Simulation summary

| compound | symmetry | method | result |
|---|---|---|---|
| Ca2N2F | C2/c | DFT (r2SCAN) | mean atomic volume 14.8 Å^3/atom |
| NaZn13-type BaCu13 | - | DFT (r2SCAN) | average frequency weighted by the Ba partial VDOS 97 1/cm; average frequency weighted by the Cu partial VDOS 160 1/cm |